Computed values

Task: estimate the DFT-r2SCAN result for Ca7Sr5 (Pmm2).
Answer: ⟨q_Bader⟩(Sr) 0.57 e and ⟨q_Bader⟩(Ca) -0.36 e